Calculated properties

Crystal; Functional; Shortest interatomic distance across the interface [Å]; Interface dipole [eV]
film of P6/mmm AlB₂(0001) on R3̄m CuInO₂(011̄2); r²SCAN+rVV10; 1.79; 0.10
P-6m2 MoP(10-10) on P42/mnm FeF2(001); r²SCAN+rVV10; 2.33; 1.63
film of I4/mmm MoSi₂(001) on F4̄3m InP(110); r²SCAN+rVV10; 2.27; 0.0701
film of P4/mmm TiAl(110) on I4̄ ZnIn₂Se₄(100); r²SCAN+rVV10; 2.59; -1.06
film of Fm3̄m Al(100) on Pna2₁ ZnSiN₂(010); r²SCAN+rVV10; 1.90; 0.192
film of P6/mmm YSi₂(112̄0) on Pnma SnSe(100); r²SCAN+rVV10; 2.88; -0.0348
film of Pm3̄m ZrIr₃(100) on Fm3̄m YN(100); r²SCAN+rVV10; 2.27; 1.95
film of P6̄m2 WN(101̄0) on P4₂/mnm GeO₂(100); r²SCAN+rVV10; 1.99; -0.72